First-principles data

Q: What does r²SCAN with HSE06's shift give for glassy ITZO (In:Sn:Zn = 79:15:6) (remark: a learned potential made the glass)?
A: The n (λ = 633 nm) is 2.170.

Task: estimate the r2SCAN result for Ca5Zr3F22 [P21212].
Answer: Kurtz–Perry effective second-harmonic generation coefficient d<sub>KP</sub> 0.01 pm/V, maximum SHG coefficient d for parallel pump and harmonic polarizations 0.01 pm/V and Miller's rule coefficient Δ 0.002 pm/V

Task: estimate the r2SCAN result for Ni<sub>4</sub>YAs<sub>2</sub> [P4<sub>2</sub>/mnm, tetragonal].
Answer: shear modulus μ 69.4 GPa, Young's modulus of elasticity 182 GPa, Poisson ratio 0.31, density 8.10 g/cc, hydrostatic bulk modulus 160 GPa and universal anisotropy index (5G_V/G<sub>R</sub> + K<sub>V</sub>/K<sub>R</sub> − 6) 0.17

Task: estimate the r²SCAN+U result for Cr<sub>3</sub>Mg<sub>2</sub>O<sub>8</sub> [P-1, triclinic].
Answer: E<sub>f</sub> -2.34 eV atom⁻¹

Q: What does r²SCAN shifted to the HSE06 gap give for LaBiO3 [C2/c]?
A: The direct-transition absorption onset at α = 1 × 10⁴ cm⁻¹ is 4.35 eV, the theoretical onset–gap separation (E<sub>onset</sub> − E<sub>gap</sub>) is 0.04 eV, the direct-transition absorption onset at α = 10 × 10⁴ cm⁻¹ is 4.88 eV, the 589 nm absorption coefficient due to k-conserving transitions is 0.00 per μm and the photovoltaic efficiency limit of a 0.5 μm film from direct optical transitions is 0.0 %.

Task: estimate the r2SCAN result for InAu<sub>3</sub>Pd<sub>6</sub> [P2<sub>1</sub>/m, monoclinic].
Answer: per-atom electron population of the occupied In(5p) states 1.9 and E<sub>F</sub>-referenced center of mass of the occupied In 5p partial DOS -3.72 eV

Q: What does r2SCAN give for Ga<sub>4</sub>Au<sub>6</sub>Ca<sub>5</sub> [Cm, monoclinic]?
A: The g(E<sub>F</sub>) is 0.46 per eV per atom.

Q: What does r²SCAN+rVV10 give for Ca<sub>3</sub>AsN(100) on top of SiC<sub>2</sub>N<sub>4</sub>(110)?
A: The ideal work of separation is 0.85 J/m2, the minimum atom–atom distance between film and substrate is 2.53 angstrom and the interfacial dipole shift is -2.93 eV.